Computed values

Compound  Space group  System  Method  Remark  Result
Lu2Zr2O7  C2/m, No. 12  point defect Au(i)  r2SCAN, against HSE06's band edges  -  defect donor level below the conduction band edge 2.47 eV; acceptor transition level relative to the valence band maximum 3.35 eV; min(ET − EV, EC − ET) for the deepest defect level 2.47 eV
MgHg2Cd2Te5  I-4m2  interstitial N  r2SCAN+rVV10, against HSE06's band edges  -  defect donor level below the conduction band edge 0.80 eV; acceptor transition level relative to the valence band maximum 0.98 eV; min(ET − EV, EC − ET) for the deepest defect level 0.25 eV
AlS  R3m  interstitial F  r2SCAN+rVV10, against HSE06's band edges  -  defect donor level below the conduction band edge 0.30 eV; acceptor transition level relative to the valence band maximum 1.91 eV; min(ET − EV, EC − ET) for the deepest defect level 0.30 eV
PbMg15Te16  P-4m2, No. 115  point defect H(i)  r2SCAN, against HSE06's band edges  -  defect donor level below the conduction band edge 1.56 eV; acceptor transition level relative to the valence band maximum 0.35 eV; min(ET − EV, EC − ET) for the deepest defect level 0.35 eV; formation energy of interstitial H⁺ with the Fermi level at the valence band maximum 1.44 eV
Cd3BeO4  Pmn2_1, No. 31  point defect H(i)  a hydrogen-like model (on r2SCAN's band mass)  a hydrogen-like estimate  defect donor level below the conduction band edge 0.03 eV; min(ET − EV, EC − ET) for the deepest defect level 0.03 eV
Hf3ZrO8  P-1  interstitial Ag  r2SCAN, against HSE06's band edges  -  defect donor level below the conduction band edge 0.96 eV; acceptor transition level relative to the valence band maximum 4.56 eV; min(ET − EV, EC − ET) for the deepest defect level 1.62 eV
Al2CTe  I-42d  interstitial Cu  a hydrogen-like model (on r2SCAN's band mass)  a hydrogen-like estimate  defect donor level below the conduction band edge 0.03 eV; min(ET − EV, EC − ET) for the deepest defect level 0.03 eV
monocalcium aluminate (CaAl2O4)  P2_1/m, No. 11  point defect H(i)  r2SCAN, against HSE06's band edges  -  defect donor level below the conduction band edge 2.99 eV; min(ET − EV, EC − ET) for the deepest defect level 2.99 eV; acceptor transition level relative to the valence band maximum 3.90 eV; ΔE_form(H_i, q = +1, EF = E_VBM) for a H2 gas reservoir -1.52 eV
InAl2P3  Cc  interstitial F  r2SCAN, against HSE06's band edges  -  defect donor level below the conduction band edge 1.82 eV; acceptor transition level relative to the valence band maximum 0.50 eV; min(ET − EV, EC − ET) for the deepest defect level 0.50 eV
BaLa2O4  Fd-3m  N on O's site  r2SCAN, against HSE06's band edges  -  defect donor level below the conduction band edge 3.18 eV; depth of the deepest N level 2.27 eV; acceptor transition level relative to the valence band maximum 2.27 eV
Be2SnSiAs4  I-4  As on Sn's site  r2SCAN, against HSE06's band edges  -  defect donor level below the conduction band edge 0.57 eV; min(ET − EV, EC − ET) for the deepest defect level 0.57 eV
HgZn3S4  Pmn2_1, No. 31  point defect P(S)  r2SCAN, against HSE06's band edges  -  defect donor level below the conduction band edge 1.96 eV; min(ET − EV, EC − ET) for the deepest defect level 0.66 eV; acceptor transition level relative to the valence band maximum 0.66 eV; classical energy barrier to non-radiative capture at the defect 2.84 eV; acceptor-related photoluminescence band maximum ħω_max 1.54 eV